Calculated properties

Crystal	Symmetry	Functional	Result
V2MnAl	P42/mmc	LAK	unit-cell volume (8 atoms) 104.3 Å³
PbSb2O6-type SrSb2O6	P-31m	GGA-PBE	unit-cell volume (Z = 1) 135.5 Å³
hexagonal Sr7LaSi16	P6/mmm	r2SCAN+rVV10	unit-cell volume (24 atoms) 535.2 Å³; volume per atom 22.30 Å³
CdI2-type platinum diselenide	-	DFT-LDA	unit-cell volume (Z = 1) 57.58 Å³
tetragonal Ti2Co5Cu	I4/mmm	GGA-PBEsol	unit-cell volume 180.2 Å³; number of atoms in the cell 16
monoclinic KClF2	C2/m	PET-MAD-S 1.6 (machine-learned potential)	unit-cell volume (Z = 2) 170.1 Å³
trigonal tellurium	-	PBEsol+D3	unit-cell volume 94.36 Å³; number of atoms in the cell 3; volume per atom 31.45 Å³
AlGaO3	C2/c	r2SCAN meta-GGA	unit-cell volume (40 atoms) 392.7 Å³